With rVV10, we obtain for orthorhombic CdSe₂Sn in Pmmn (lattice parameters set to SnZnSe₂ values) (remark: doubtful) a k (589 nm) of 2.713.
Calculations on antiperovskite InNSc₃ ([001] axis strained uniaxially by +1.5%) with GGA-PBEsol (remark: doubtful: two programs disagree under PBEsol) yield a k (589 nm) of 2.918.